Simulation summary

tetragonal FeSbO$_{4}$ (I4$_{1}$md) | HSE06 | volume of the conventional unit cell 263.9 Å³ | number of atoms in the cell 24 | volume per atom 11.00 Å³
orthorhombic La$_{4}$CuIn$_{3}$ (Pmm2) | HSE12s | volume of the conventional unit cell 252.9 Å³ | number of formula units Z 1 | volume per atom 31.61 Å³
orthorhombic CsBeBr$_{3}$ (Cmc2$_{1}$) | r2SCAN | volume of the conventional unit cell 676.0 Å³ | number of atoms in the cell 20
cubic FeAg$_{3}$ (Pm$\bar{3}$m) | r2SCAN (remark: not the ground state) | volume of the conventional unit cell 65.56 Å³ | number of atoms in the cell 4
hexagonal HfPtAl (P$\bar{6}$2m) | r2SCAN | volume of the conventional unit cell (9 atoms) 156.8 Å³
cubic FrCsAgGaCl$_{6}$ (F$\bar{4}$3m) | PBEsol | volume of the conventional unit cell (Z = 4) 1051 Å³
orthorhombic PbSi$_{5}$C$_{6}$ (Pmm2) | r2SCAN | volume of the conventional unit cell (12 atoms) 136.7 Å³ | volume per atom 11.39 Å³
trigonal BaSr$_{2}$RuSb$_{2}$O$_{6}$ (P3m1) | PET-MAD-S 1.6 (machine-learned potential) | volume of the conventional unit cell 192.8 Å³ | number of atoms in the cell 12 | volume per atom 16.06 Å³
cubic PtGaGe (F$\bar{4}$3m) | PBE | volume of the conventional unit cell 220.4 Å³ | number of formula units Z 4
cubic K$_{2}$SnCl$_{6}$ (Fm$\bar{3}$m) | PBE | volume of the conventional unit cell 1063 Å³ | number of formula units Z 4 | volume per atom 29.53 Å³
trigonal Sn$_{3}$S$_{3}$Se$_{2}$Te (P3m1) | r2SCAN+D3(BJ) | volume of the conventional unit cell (Z = 1) 223.8 Å³
rhombohedral TlNbO$_{3}$ (R3m) | PBEsol | volume of the conventional unit cell (hexagonal axes, 15 atoms) 203.1 Å³
monoclinic CuMnScSe$_{3}$ (P2$_{1}$/m) | r2SCAN | volume of the conventional unit cell 241.8 Å³ | number of atoms in the cell 12 | volume per atom 20.15 Å³
fcc Ar | HSE06+D3 | volume of the conventional unit cell (4 atoms) 174.6 Å³ | volume per atom 43.65 Å³
HgZn3Se3Te (P3m1) | PET-OMat-S (machine-learned potential) | volume of the conventional unit cell 213.3 Å³ | number of formula units Z 1
trigonal V$_{2}$NbB$_{2}$C (P$\bar{3}$m1) | RPBE | volume of the conventional unit cell 63.08 Å³ | number of formula units Z 1 | volume per atom 10.51 Å³
rhombohedral Sc$_{4}$MgRu$_{2}$Ga (R$\bar{3}$m) | r2SCAN | volume of the conventional unit cell (hexagonal axes) 431.3 Å³ | number of formula units Z 3 | volume per atom 17.97 Å³
tetragonal LuCo$_{4}$B$_{4}$ (P4$_{2}$/n) | r2SCAN | volume of the conventional unit cell 176.6 Å³ | number of atoms in the cell 18
Ti2AlN (P63/mmc) | PW91 | volume of the conventional unit cell (8 atoms) 106.8 Å³
tetragonal BaMg$_{2}$As$_{2}$ (I4/mmm) | LDA | volume of the conventional unit cell 242.7 Å³ | number of atoms in the cell 10
Nb3C2 (P-3m1) | PET-MAD-S 1.6 (machine-learned potential) | volume of the conventional unit cell (5 atoms) 65.57 Å³
rhombohedral BiAlO$_{3}$ (R3m) | SevenNet-l3i5 (machine-learned potential) | volume of the conventional unit cell (hexagonal axes) 172.3 Å³ | number of formula units Z 3
TaTcS4 (Pm) | r2SCAN+rVV10 | volume of the conventional unit cell (Z = 1) 110.0 Å³
tetragonal MgPt$_{5}$P (P4/mmm) | r2SCAN+rVV10 | volume of the conventional unit cell (7 atoms) 105.7 Å³